First-principles data

SrSc2(SeO3)4 in P-1
functional: HSE06 hybrid DFT
theoretical least direct gap: 5.63 eV
theoretical band gap with spin-orbit coupling: 5.63 eV

NaMgBr2Cl in Cmcm
functional: HSE06 hybrid DFT
theoretical least direct gap: 5.14 eV
theoretical band gap with spin-orbit coupling: 5.06 eV

MgZnSi2P4 in I-4
functional: r2SCAN meta-GGA
theoretical least direct gap: 1.60 eV

Co2Fe3Nb(PO4)6 in R3
functional: HSE06 hybrid DFT
theoretical least direct gap: 3.95 eV

CuMgFeF6 in P4_2nm
functional: HSE06 hybrid DFT
theoretical least direct gap: 1.33 eV

TiNbI6 in C2/m
functional: HSE06 hybrid DFT
theoretical least direct gap: 1.00 eV

C18H12Br2F4N2 in P-1
functional: HSE06 hybrid DFT
theoretical least direct gap: 4.21 eV
theoretical band gap with spin-orbit coupling: 4.20 eV

hexagonal perovskite Ba8CoNb6O24
functional: r2SCAN+U
theoretical least direct gap: 2.88 eV

BaCo3V2O8(OH)2 in R-3m
functional: r2SCAN+U
theoretical least direct gap: 2.84 eV

UV2O6 in P4_2/mnm
functional: HSE06 hybrid DFT
theoretical least direct gap: 1.87 eV

Y2OI3 in C2/m
functional: HSE06 hybrid DFT
theoretical least direct gap: 1.41 eV
theoretical band gap with spin-orbit coupling: 0.90 eV
theoretical least direct gap with spin-orbit coupling: 1.39 eV

claudetite (As2O3), on the r2SCAN+rVV10 structure
functional: G0W0@r2SCAN
theoretical least direct gap: 6.17 eV
lab value: band gap = 4.0 eV (monoclinic)